formula	space group	system	theory	remark	unpaired electrons (charge +1)	unpaired electrons (charge 0)
CuKS	Pnma, orthorhombic	Mn_Cu	r²SCAN+rVV10 with HSE06 band edges	-	5	4
HgMg₂Se₃	Cc, monoclinic	La_Hg	r²SCAN+rVV10 with HSE06 band edges	further charges may be stable	0.00	1